{"formula": "CuBSe₂", "sg": "Pna2₁", "case": "Se vacancy, site 4a at 0.11 0.14 0.61", "xc": "r²SCAN with HSE06 band edges", "remark": "further charges may be stable", "emission FWHM at 300 K for electron capture in charge state 0 [eV]": 0.25}
{"formula": "Al4GeO8", "sg": "C2/m", "case": "interstitial H", "xc": "r²SCAN with HSE06 band edges", "transition level ε(+/-) measured from the VBM [eV]": 4.48, "transition level ε(+/-) measured down from the CBM [eV]": 1.46}
{"formula": "SrCaNi2P2", "sg": "P-3m1", "xc": "DFT (r2SCAN)", "width of the energy range where the principal components of Re ε differ in sign [eV]": 0.92, "absorptive part ε2 of the interband dielectric function averaged from 800 to 2500 nm": 15}
{"formula": "InRh₆U", "sg": "P4/mmm", "xc": "DFT (r2SCAN)", "6d orbital population per U atom (occupied states)": 3.2, "occupied U 6d band center relative to the Fermi level [eV]": -3.58, "5f orbital population per U atom (occupied states)": 2.8, "occupied U 5f band center relative to the Fermi level [eV]": -1.99, "4d orbital population per Rh atom (occupied states)": 8.2, "occupied Rh 4d band center relative to the Fermi level [eV]": -2.75}
{"formula": "ordered Zr₀.₅Ti₀.₅", "sg": "Pmma", "case": "start: r²SCAN", "xc": "G0W0 from r²SCAN", "G0W0 quasiparticle lifetime of electrons 2 eV above the Fermi level [fs]": 2.7, "G0W0 electron inelastic scattering length at 2 eV [nm]": 0.8, "G0W0 hole lifetime at 2 eV [fs]": 3.2, "hot-hole inelastic mean free path λh at 2 eV from one-shot GW [nm]": 0.9, "G0W0 electron inelastic scattering length at 5 eV [nm]": 0.3}
{"formula": "La2MnPd3Sb4", "sg": "P-4m2", "xc": "DFT (r2SCAN)", "mean atomic volume [Å³/atom]": 23.2}
{"formula": "CoLi₈O₆", "sg": "P6₃cm", "case": "at 300 K", "xc": "r²SCAN+U", "κL [W/m·K]": 6.9, "isotopically pure κph [W/m·K]": 7.0, "κph with boundary scattering for 100 nm grains [W/m·K]": 4.9, "phonon thermal diffusivity [mm²/s]": 2.2, "isochoric heat capacity Cv [MJ/(m³ K)]": 3.21, "heat-capacity-weighted relative anharmonic linewidth (% of phonon frequency)": 2.4}
{"formula": "Sr5Bi2Te2S6", "sg": "P-3m1", "xc": "r²SCAN+rVV10", "Sr RMS displacement per axis at 0 K [angstrom]": 0.042, "Bi RMS displacement per axis at 0 K [angstrom]": 0.038, "Te RMS displacement per axis at 0 K [angstrom]": 0.040, "S RMS displacement per axis at 0 K [angstrom]": 0.054}
{"formula": "Ca3Ag2Zn", "sg": "P4/mmm", "case": "(101) surface, 3.4 Å film", "xc": "DFT (LDA)", "remark": "doubtful: it includes the strain energy of another functional's geometry", "specific surface energy [J/m²]": 1.16}
{"formula": "Bi₂SnPr₄(103)", "sg": "I4̄2d", "xc": "r²SCAN+rVV10", "specific surface energy [J/m²]": 1.00}
{"formula": "LiFeMoO4Cl", "sg": "P21/m", "xc": "r²SCAN+U", "crystal density [g cm⁻³]": 3.47, "E_compound − E_competing phases [meV/atom]": 0}
{"formula": "SrBa₂Li₄P₄", "sg": "Immm", "xc": "DFT (r2SCAN)", "5p orbital population per Ba atom (occupied states)": 6.0, "Ba 5p-band center vs. VBM (occupied states) [eV]": -13.10, "3p orbital population per P atom (occupied states)": 4.7, "P 3p-band center vs. VBM (occupied states) [eV]": -1.77}